Computed values

compound	symmetry	functional	remark	result
Zr4Zn2C	Fd-3m	DFT-r2SCAN	-	unit cell volume 1978 Å³; number of formula units Z 16
NaAg3Al	P6/mmm	PW91	-	cell volume V 199.5 Å³; number of atoms in the cell 10
SrCuIn2Ge	I4mm	DFT-HSE06	-	volume of the conventional unit cell (Z = 2) 232.6 Å³
Mo2CSi	R-3m	DFT-r2SCAN	-	volume of the conventional unit cell (hexagonal axes, 12 atoms) 154.5 Å³
Mg11Bi8	P3m1	DFT-PBE	-	unit cell volume (Z = 1) 554.8 Å³
BaPbO2	P4/mmm	DFT-HSE06	-	unit-cell volume 77.45 Å³; number of atoms in the cell 4
Mo2NP	P-6m2	DFT-r2SCAN	-	unit cell volume (4 atoms) 48.44 Å³
KSrHfBiO6	F-43m	PET-OMat-S+D3(BJ) (machine-learned potential)	-	unit-cell volume (40 atoms) 575.2 Å³
CdHgZn2Se4	Cm	Stillinger-Weber (force field)	-	conventional cell volume (16 atoms) 402.8 Å³; volume per atom 25.18 Å³
PdAlSi	F-43m	DFT-PBE	-	unit-cell volume 198.2 Å³; number of atoms in the cell 12
FeAsO4	Pmn21	r²SCAN+U	-	volume of the conventional unit cell 133.3 Å³; number of formula units Z 2
UCo2Ge2	I4/mmm	DFT-HSE06	doubtful	volume of the unit cell (Z = 2) 168.1 Å³
Ir4Cu3	R3	DFT-PBEsol	-	conventional cell volume (hexagonal axes, 21 atoms) 274.4 Å³
Cs2PoI6	I4/m	DFT-r2SCAN	-	volume of the conventional unit cell (18 atoms) 864.9 Å³
LaGe2	Fd-3m	DFT-PBE	-	unit cell volume (24 atoms) 545.5 Å³
hexagonal LaCl3	-	DFT-r2SCAN	-	conventional cell volume (Z = 2) 216.0 Å³; volume per atom 27.00 Å³